{"formula": "CdHg₄Se₂Te₃", "sg": "I4̄m2", "xc": "HISS", "cell volume [Å³]": 644.8, "number of formula units Z": 2}
{"formula": "MoCo2Ni", "sg": "I-4m2", "xc": "EAM (force field)", "cell volume [Å³]": 97.29, "number of formula units Z": 2}
{"formula": "Sn₃Sb₂Se₆", "sg": "P3̄1m", "xc": "PBEsol", "cell volume [Å³]": 307.2, "number of formula units Z": 1, "volume per atom [Å³]": 27.93}
{"formula": "strontium bromide iodide (SrIBr)", "sg": "Pnma", "xc": "r2SCAN", "cell volume [Å³]": 406.7, "number of atoms in the cell": 12, "volume per atom [Å³]": 33.89}
{"formula": "HfZrNb₂N₄", "sg": "P2/m", "xc": "PBE", "cell volume [Å³]": 90.36, "number of atoms in the cell": 8}
{"formula": "CsMgBr3", "sg": "R-3m", "xc": "SevenNet-0 (machine-learned potential)", "cell volume (hexagonal axes) [Å³]": 1523, "number of formula units Z": 9}
{"formula": "KLiMgO₂", "sg": "C2/m", "xc": "r2SCAN", "cell volume [Å³]": 258.6, "number of atoms in the cell": 20}
{"formula": "LiCaMg2", "sg": "P4/mmm", "xc": "PBE", "cell volume [Å³]": 103.3, "number of formula units Z": 1, "volume per atom [Å³]": 25.83}
{"formula": "PdTiSi₂", "sg": "Pmn2₁", "xc": "MACE-MPA-0 (machine-learned potential)", "cell volume [Å³]": 123.3, "number of formula units Z": 2}
{"formula": "CoNiB₂", "sg": "Pmc2₁", "xc": "SevenNet-l3i5 (machine-learned potential)", "cell volume (Z = 2) [Å³]": 63.35, "volume per atom [Å³]": 7.919}
{"formula": "LiAuH₂", "sg": "R3̄m", "xc": "r2SCAN", "cell volume (hexagonal axes, Z = 3) [Å³]": 128.6}
{"formula": "MgWRh₆", "sg": "Fm3̄m", "xc": "r2SCAN", "cell volume (Z = 4) [Å³]": 450.2, "volume per atom [Å³]": 14.07}
{"formula": "YScAl₂N₄", "sg": "Cmmm", "xc": "r2SCAN", "cell volume (16 atoms) [Å³]": 176.3}
{"formula": "Na₄Br₃Cl", "sg": "Pm3̄m", "xc": "PBEsol", "cell volume [Å³]": 201.5, "number of formula units Z": 1}
{"formula": "Sc₅ZnGa₂", "sg": "R3̄m", "xc": "r2SCAN", "cell volume (hexagonal axes, Z = 3) [Å³]": 478.1, "volume per atom [Å³]": 19.92}
{"formula": "CdSnF₆", "sg": "R3̄", "xc": "HSE06", "cell volume (hexagonal axes, Z = 3) [Å³]": 407.5, "volume per atom [Å³]": 16.98}
{"formula": "B2Si2Ge2AsP", "sg": "P-4", "xc": "PET-OMat-S (machine-learned potential)", "cell volume (16 atoms) [Å³]": 268.7, "volume per atom [Å³]": 16.80}
{"formula": "Na2YScS4", "sg": "P-3m1", "xc": "PET-OMat-S (machine-learned potential)", "cell volume [Å³]": 175.8, "number of atoms in the cell": 8, "volume per atom [Å³]": 21.98}
{"formula": "AgCdGaSe₃", "sg": "Cm", "xc": "r²SCAN+rVV10", "cell volume [Å³]": 309.8, "number of formula units Z": 2}
{"formula": "CeYCu₂Si₂", "sg": "P3̄m1", "xc": "r2SCAN", "cell volume [Å³]": 117.1, "number of atoms in the cell": 6, "volume per atom [Å³]": 19.52}
{"formula": "HfV₄C₄P", "sg": "I4/mmm", "xc": "PBEsol", "cell volume (Z = 2) [Å³]": 215.8}
{"formula": "B2 RuAl", "sg": "Pm-3m", "xc": "LDA", "cell volume [Å³]": 25.79, "number of atoms in the cell": 2}
{"formula": "Y₃InS₃Se₃", "sg": "R3m", "xc": "LDA", "cell volume (hexagonal axes, 30 atoms) [Å³]": 734.4}
{"formula": "MgCd₅Se₄Te₂", "sg": "P3m1", "xc": "PBEsol+U", "cell volume [Å³]": 358.5, "number of formula units Z": 1, "volume per atom [Å³]": 29.88}